Simulation summary

lead silicofluoride (R-3m) was studied in r2SCAN, where its enthalpy of formation equals -3.15 eV atom⁻¹.
Within Stillinger-Weber (force field), CdZn4SeTe4 (Imm2) is found to have a frequency of the lowest Γ-point optical mode (negative values denote imaginary frequencies) of 49.22 cm^-1.
Holes in Bi2Sb2Te3Se3 (R3m) was studied in HSE06 with spin–orbit coupling, where its Seebeck coefficient (1e+20 cm⁻³ doping, 900 K) equals 185 μV/K and its Seebeck coefficient (1e+21 cm⁻³ doping, 900 K) equals 99 μV/K.
Within r2SCAN, SrFeGe2 (P21/m) is found to have a 3d orbital population per Fe atom (occupied states) of 6.7, a barycentre of the filled part of the Fe 3d band referenced to the Fermi energy of -2.63 eV, a 4s orbital population per Ge atom (occupied states) of 1.5, a barycentre of the filled part of the Ge 4s band referenced to the Fermi energy of -8.64 eV, a 4p orbital population per Ge atom (occupied states) of 3.3 and a barycentre of the filled part of the Ge 4p band referenced to the Fermi energy of -2.74 eV.
Within HSE06, Fe4AsP3Te4 (P1) is found to have a highest phonon frequency at q = 0 for the cell used in the calculation of 432.0 cm^-1 and an enthalpy of mixing ΔH_mix from the P21/c end members FePTe and FeAsTe of 6.255 meV per atom.
Within LDA, Cu2AgZn (P4/mmm) is found to have a frequency of the lowest Γ-point optical mode (negative values denote imaginary frequencies) of 151.0 cm^-1.
Within r2SCAN, Se substituting for S (site 1 of 3) in Y3CuSiS7 (P63) (1 in 28) is found to have a substitution energy of 0.51 eV.
Ba3Zn6Al3SiGe2 (C2) was studied in PET-OMat-S (machine-learned potential), where its enthalpy of formation equals -0.32 eV atom⁻¹.
α-Ga2O3(0001) contacted by Er5Ga3 was studied in r2SCAN with HSE06 band edges (remark: this method failed its lab check; 4f levels left out), where its electron injection barrier equals 0.26 eV and its hole injection barrier equals 4.36 eV.
Within r2SCAN with spin–orbit coupling, n-type carriers in caesium hexafluoroantimonate (R-3) is found to have a Seebeck coefficient (1e+18 cm⁻³ doping, 300 K) of -473 μV/K, a Seebeck coefficient (1e+19 cm⁻³ doping, 300 K) of -278 μV/K, a Seebeck coefficient (1e+20 cm⁻³ doping, 300 K) of -110 μV/K and a Seebeck coefficient (1e+21 cm⁻³ doping, 300 K) of -27 μV/K.
A fluorine-for-sulfur substitution (F_S) in ternary skutterudite Ge3Ir2S3 (site 18f at 0.03 0.19 0.83) was studied in r2SCAN with HSE06 band edges (remark: further charges may be stable), where its (1+/1-) thermodynamic transition level above the valence band edge equals 0.92 eV and its (1+/1-) thermodynamic transition level below the conduction band edge equals 0.67 eV.
Antisite indium on the strontium sublattice (In_Sr) in SrCuInS3 (P21/m) (in the growth that favours it most) was studied in r2SCAN with HSE06 band edges (remark: further charges may be stable), where its formation energy at the VBM for charge state -1 equals 1.56 eV.
Within r2SCAN, ScZrAg2 (P4mm) is found to have a wavelength of the dip in R(λ) of 740 nm and a reflectance at the local minimum of the reflection spectrum of 56 %.
Within r2SCAN with spin–orbit coupling, n-type carriers in tribarium tungstate (P-1) is found to have a (S²σ/τ)_max at room temperature of 9.5 ×10¹⁰ W/(m K² s), a (S²σ/τ)_max at T = 600 K of 23 ×10¹⁰ W/(m K² s) and a (S²σ/τ)_max at T = 900 K of 31 ×10¹⁰ W/(m K² s).
ordered LaIn0.5Ga0.5 (Fm-3m) was studied in PBEsol, where its frequency of the lowest Γ-point optical mode (negative values denote imaginary frequencies) equals 107.3 cm^-1.
Within r2SCAN, Ba2AuAl7 (P-4m2) is found to have a 5p orbital population per Ba atom (occupied states) of 5.9, a barycentre of the filled part of the Ba 5p band referenced to the Fermi energy of -13.34 eV, a 5d orbital population per Au atom (occupied states) of 9.6, a barycentre of the filled part of the Au 5d band referenced to the Fermi energy of -4.94 eV, a 3p orbital population per Al atom (occupied states) of 2.4 and a barycentre of the filled part of the Al 3p band referenced to the Fermi energy of -2.76 eV.
TaMoO4 (I41md) was studied in r2SCAN+U, where its u_rms of Ta along c at 298 K equals 0.063 Å, its u_rms of Ta perpendicular to c at 298 K equals 0.062 Å, its u_rms of Mo along c at 298 K equals 0.057 Å, its u_rms of Mo perpendicular to c at 298 K equals 0.057 Å, its u_rms of O along c at 298 K equals 0.070 Å and its u_rms of O perpendicular to c at 298 K equals 0.086 Å.
The selenium vacancy (V_Se) in Sc2(SeO3)2(SeO4) (P21/c) (site 4e at 0.29 0.1 0.05) was studied in HSE06, where its (1+/0) thermodynamic transition level above the valence band edge equals 2.16 eV, its (1+/0) thermodynamic transition level below the conduction band edge equals 3.51 eV, its (0/1-) thermodynamic transition level above the valence band edge equals 2.73 eV, its (0/1-) thermodynamic transition level below the conduction band edge equals 2.94 eV, its (1-/2-) thermodynamic transition level above the valence band edge equals 3.42 eV and its (1-/2-) thermodynamic transition level below the conduction band edge equals 2.25 eV.
Within r2SCAN with HSE06 band edges, a native strontium interstitial (Sr_i) in SrB2S4 (P21/c) (in the growth that favours it most) (remark: further charges may be stable) is found to have a formation energy at the VBM for charge state +2 of 1.51 eV, a formation energy at the VBM for charge state +1 of 3.98 eV and a formation energy at the VBM for charge state 0 of 7.20 eV.
Within r2SCAN, HfNbMoS6 (R3) (remark: not the ground state) is found to have a magnetic moment per atom of 0.31 Bohr magnetons per atom.
Ca2ZnTe2S (Immm) was studied in WC, where its frequency of the lowest Γ-point optical mode (negative values denote imaginary frequencies) equals -120.8 cm^-1.
Within r2SCAN, CaPd5 (P6/mmm) is found to have an enthalpy of formation of -0.37 eV atom⁻¹.
TlSr2Cu2AmO7 (Pmm2) was studied in r2SCAN, where its magnitude of the Cu spin magnetic moment with spin-orbit coupling equals 0.42 Bohr magnetons and its magnitude of the Am spin magnetic moment with spin-orbit coupling equals 5.17 Bohr magnetons.
N-type carriers in BaBi2F12 (P-1) was studied in r2SCAN with spin–orbit coupling, where its Seebeck coefficient (1e+18 cm⁻³ doping, 600 K) equals -580 μV/K, its Seebeck coefficient (1e+19 cm⁻³ doping, 600 K) equals -383 μV/K, its Seebeck coefficient (1e+20 cm⁻³ doping, 600 K) equals -194 μV/K and its Seebeck coefficient (1e+21 cm⁻³ doping, 600 K) equals -50 μV/K.
Within PET-OMAD-S (machine-learned potential), Re7Os (P-6m2) is found to have a G_VRH of 139.9 GPa, an aggregate Young's modulus Y (VRH) of 368.8 GPa, a highest phonon frequency at q = 0 for the cell used in the calculation of 189.4 cm^-1, a mixing energy relative to Re and Os in the P63/mmc structure of -17.49 meV per atom, a ν (Hill average) of 0.318 and a polycrystalline P-wave velocity of 4.943 km s⁻¹.
Within PBEsol, the (110) face of LaCu2F6 (C2/m) (7.4 Å film) is found to have a surface ionisation energy of 5.47 eV.
Within r2SCAN+U, Co7O2(AsO6)(AsO4) (Imma) is found to have an atomic volume of 10.7 Å3/atom.
rhombohedral calcium monouranate (at 600 K) was studied in r2SCAN, where its a-axis lattice thermal conductivity equals 5.6 W/(m·K), its phonon thermal conductivity along b equals 5.6 W/(m·K) and its κL along c equals 4.5 W/(m·K).
Cs2PuI5Cl (I4mm) was studied in r2SCAN+rVV10, where its electron effective mass equals 7.90 m₀.
Sc3ZrCu2 (P4/mmm) (+2.4% biaxial strain in the (001) plane) was studied in PBEsol (remark: without LO-TO splitting), where its ω_max(Γ) equals 228 cm^-1.
SrNiCuAl5 (Imm2) was studied in r2SCAN, where its small-sphere absorption in water over the 400–700 nm range equals 11 μm²/μm³ and its small-sphere absorption in water over the 700–1350 nm range equals 6.0 μm²/μm³.
galena (lead monosulfide) (+1.5% uniaxial strain along [110]) was studied in r2SCAN+rVV10, where its frequency of the lowest Γ-point optical mode (negative values denote imaginary frequencies) equals 42.18 cm^-1.